DFT results

SrMgIn2 (space group Cmcm, #63) was studied in r2SCAN, where its real part of the dielectric constant at a wavelength of 633 nm equals -4.2 and its optical dielectric constant (imaginary part, 633 nm) equals 21.
Within r2SCAN, NaGa4 (space group I4/mmm) is found to have a real part of the dielectric constant at a wavelength of 633 nm of 1.6 and an optical dielectric constant (imaginary part, 633 nm) of 21.